DFT results

## D022 Ni3Ta
DFT-PBEsol results
elastic-constant Debye temperature TD: 421.4 K

## Al2CuRu (space group P4/mmm, No. 123)
DFT-PBEsol results
elastic-constant Debye temperature TD: 510.0 K

## ZrNbC2 (space group P-3m1)
DFT-PBEsol results
elastic-constant Debye temperature TD: 638.9 K

## B1 scandium monoantimonide
DFT-PBE results
elastic-constant Debye temperature TD: 289.4 K